Calculated properties

K2MgAu2 (Immm) | r²SCAN+rVV10 | ωp,mid/ωp,max (principal values) 0.86 | flat-surface solar absorptance 35 % | visible light transmission (VLT) at 10 nm film thickness 64 % | negative of the ratio of the real to the imaginary part of the permittivity at 633 nm 1.88 | spectral reflectance at 633 nm 60 % | ΔR between polarizations at 633 nm 70 points
Ga₂SSc₂ (#166) | r²SCAN | ωp,mid/ωp,max (principal values) 1 | flat-surface solar absorptance 40 % | visible light transmission (VLT) at 10 nm film thickness 33 % | negative of the ratio of the real to the imaginary part of the permittivity at 633 nm 0.32 | spectral reflectance at 633 nm 56 % | ΔR between polarizations at 633 nm 17 points
CaCdPb (P-62m) | r²SCAN | ωp,mid/ωp,max (principal values) 1 | flat-surface solar absorptance 42 % | visible light transmission (VLT) at 10 nm film thickness 16 % | negative of the ratio of the real to the imaginary part of the permittivity at 300 nm 1.0065 | spectral reflectance at 300 nm 63 % | ΔR between polarizations at 300 nm 8 points